First-principles data

hybrid DFT (HSE06) predicts that AlGa2PTe3 (space group Cm, no. 8) (lattice parameters set to Ga2AlPSe3 values) has a calculated minimum direct band gap of 0.759 eV.

hybrid DFT (HSE06) gives La7O12Y (space group Pm, no. 6) a calculated minimum direct band gap of 4.106 eV.